Crystal & Space group & Case & Method & Remark & Result \\
\hline
Hf2Se3 & Cc & S substituting for Se (site 3 of 6), 1 in 24 & BEEF-vdW & doubtful: it includes the strain energy of another functional's geometry & substitutional energy -0.69 eV \\
a-GaGeSeS (atomic ratio Ga:Ge:Se:S = 6:38:23:33) & - & - & a learned potential & - & density 3.920 g/cm3; number density n 39.015 atoms/nm³; ⟨r⟩ 2.904 \\
Ba4Mg(CN2)4F2 & P21/c & - & DFT (r2SCAN) & - & ε(0) 11.3 \\
Sr$_3$PuO$_6$ (strontium plutonium oxide) & R-3 & - & r²SCAN+U & - & ⟨V$_{Bader}$⟩(Sr) 17.9 Å3; ⟨V$_{Bader}$⟩(Pu) 14.1 Å3; ⟨V$_{Bader}$⟩(O) 17.5 Å3 \\